First-principles data

Task: estimate the r²SCAN result for CuHfRbSSe2 in Cmcm, No. 63 (T/K = 300).
Answer: frequency below which heat is carried in 100 nm grains (50%) 52 cm-1 and frequency below which heat is carried in 100 nm grains (90%) 128 cm-1